Crystal & Space group & Case & Functional & Remark & Result \\
\hline
AlNb2C & R-3m, #166 & +3% biaxial strain in the (0001) plane & r2SCAN & - & min. optical phonon freq. at Γ (imag. as negative) 159.4 cm-1 \\
Ta6MoW3 & Amm2 & - & r2SCAN & - & min. optical phonon freq. at Γ (imag. as negative) 73.37 cm-1 \\
NbAl2KO6 & R3, #146 & - & r2SCAN & - & min. optical phonon freq. at Γ (imag. as negative) 183.3 cm-1; mean electronic dielectric constant ε∞ 3.921; static refractive index n(0) averaged over directions 1.980; birefringence (ne − no) -0.093 \\
Al2MoNaF6 & Fm-3m, #225 & on the lattice of NaMoTl2F6 & r2SCAN & - & min. optical phonon freq. at Γ (imag. as negative) -135.9 cm-1 \\
BAlAs2 & Pmm2 & +1.5% biaxial strain in the (001) plane & r2SCAN & - & min. optical phonon freq. at Γ (imag. as negative) 82.33 cm-1 \\
cubic V2Hf & - & on the lattice of TaV2 & r2SCAN & doubtful & min. optical phonon freq. at Γ (imag. as negative) -43.27 cm-1 \\
CuAgCl2 & P-4m2 & - & r2SCAN & - & min. optical phonon freq. at Γ (imag. as negative) -31.08 cm-1 \\
VMn2O4 & C2/m, #12 & - & PBEsol & not the ground state & min. optical phonon freq. at Γ (imag. as negative) 86.57 cm-1 \\